First-principles data

NbVNi (space group Amm2) by r²SCAN -> states at the Fermi level 0.89 per eV per atom
Pd6Ag5Sn (space group P2/m) by r²SCAN -> states at the Fermi level 0.22 per eV per atom
FeIr4CuGa2 (space group P4/mmm) by r²SCAN -> states at the Fermi level 0.39 per eV per atom
Pd3Si (space group C2/m) by r²SCAN -> states at the Fermi level 0.15 per eV per atom
SrNiPdSn2 (space group I-4m2) by r²SCAN -> states at the Fermi level 0.58 per eV per atom
ZrAgZnIn (space group Pmmm) by r²SCAN -> states at the Fermi level 0.64 per eV per atom
Tm2Zn17 (space group R-3m) by r²SCAN -> states at the Fermi level 0.21 per eV per atom
MnPd15Sb4 (space group P4/mmm) by r²SCAN -> states at the Fermi level 0.40 per eV per atom
Ba6Ge2Br3Cl (space group C2/m) by r2SCAN+rVV10 -> states at the Fermi level 0.15 per eV per atom
Cr4Ni15Zn (space group P4/mmm) by r²SCAN -> states at the Fermi level 1.00 per eV per atom
Sr2CoMnO6 (space group I4/mmm) by r2SCAN+U -> states at the Fermi level 0.47 per eV per atom
Cu2Au3Zn4 (space group C2/m) by r²SCAN -> states at the Fermi level 0.28 per eV per atom
Ba2Mg12Zn5 (space group R-3m) by r²SCAN -> states at the Fermi level 0.51 per eV per atom
BaZn2Ge2 (space group I4/mmm) by r²SCAN -> states at the Fermi level 0.16 per eV per atom
SrNi5As3 (space group Cmcm) by r²SCAN -> states at the Fermi level 0.51 per eV per atom
BaIrSn3 (space group I4mm) by r²SCAN -> states at the Fermi level 0.35 per eV per atom
Tm2Mn3Si5 (space group P4/mnc) by r²SCAN -> states at the Fermi level 0.42 per eV per atom
W3Mo8 (space group C2/m) by r²SCAN -> states at the Fermi level 0.50 per eV per atom
Y2Rh5CuB2 (space group P4/mbm) by r²SCAN -> states at the Fermi level 0.47 per eV per atom
V3RhAu (space group I4mm) by r²SCAN -> states at the Fermi level 0.83 per eV per atom
Ba2PtAu3 (space group Pmm2) by r²SCAN -> states at the Fermi level 0.33 per eV per atom
CuSeF (space group P2/m) by r²SCAN -> states at the Fermi level 0.41 per eV per atom
BaCa2La (space group R3m) by r²SCAN -> states at the Fermi level 0.45 per eV per atom
Sr2PdCu2 (space group C2/c) by r²SCAN -> states at the Fermi level 0.48 per eV per atom